With LDA, we obtain for Bi4Sb2Se3 (space group P-3m1) a unit-cell volume of 258.4 Å³, a number of atoms in the cell of 9 and a volume per atom of 28.71 Å³.
Calculations on NASICON-type MnTi4(PO4)6 with r2SCAN+U yield a volume of the conventional unit cell (hexagonal axes, 105 atoms) of 1339 Å³.
Calculations on ordered W0.6Mo0.4N (space group Cm) with PET-OMat-S (machine-learned potential) yield a conventional cell volume (20 atoms) of 205.9 Å³ and a volume per atom of 10.29 Å³.
Calculations on Th2NBiO (space group I-4m2) with r²SCAN yield a cell volume V (Z = 2) of 217.4 Å³.
With r2SCAN+SOC, we obtain for Na2AgAuSe2 (space group P-6m2) a unit cell volume (6 atoms) of 136.0 Å³.
With GGA-PBE, we obtain for GaAlNAs (space group R3m) a volume of the unit cell (hexagonal axes) of 205.6 Å³ and a number of formula units Z of 3.
With r2SCAN+rVV10, we obtain for Y6SbAs2Te3 (space group C2/m) a volume of the conventional unit cell (Z = 2) of 662.2 Å³ and a volume per atom of 27.59 Å³.
With HSE, we obtain for GaAl5SbAs5 (space group Pmm2) a unit cell volume of 285.5 Å³, a number of formula units Z of 1 and a volume per atom of 23.80 Å³.